DFT results

Compound	Symmetry	Functional	Result
W3MoSe8	P-6m2	r2SCAN+D3(BJ)	unit cell volume 246.3 Å³; number of formula units Z 1
SrMo2SnAs6	P-3m1	r²SCAN	unit cell volume (Z = 1) 223.8 Å³
Ca2Cu2BiAs	P-6m2	PBEsol	unit cell volume 130.4 Å³; number of formula units Z 1; volume per atom 21.74 Å³
CaNi8Zn14	C2/m	r²SCAN	unit cell volume (46 atoms) 632.5 Å³
Nb6AuIn	Pm-3	r²SCAN	unit cell volume 145.4 Å³; number of formula units Z 1; volume per atom 18.18 Å³
Li2CdGeS4	Pmn21	HSE06	unit cell volume (Z = 2) 341.4 Å³
Ba3EuTi4O10	I4/mmm	MACE-MPA-0 (machine-learned potential)	unit cell volume (36 atoms) 531.2 Å³; volume per atom 14.75 Å³
Zr4AlGe	P-6m2	PBEsol	unit cell volume 116.5 Å³; number of atoms in the cell 6; volume per atom 19.41 Å³